First-principles data

MgAg₃Sn (Cmcm, orthorhombic) was studied in r²SCAN, where its V/N equals 19.1 Å³ per atom. Within r²SCAN, FeTh₂S₅ (C2/c, monoclinic) is found to have a V/N of 21.6 Å³ per atom. Within r²SCAN, a chemically disordered alloy of Ca₀.₂Sr₁.₈CuO₃ (Immm, orthorhombic) is found to have a V/N of 14.3 Å³ per atom. SrGaAlTe₄ (P4/nbm, tetragonal) was studied in mBEEF, where its V/N equals 34.6 Å³ per atom.